{"compound": "Ru3Ir", "space_group": "P63/mmc", "system": "(10-10) surface, 9.3 Å film", "method": "HISS", "remark": "doubtful", "electronic density of states near the Fermi level (within about 0.2 eV) [states/eV per atom]": 0.791}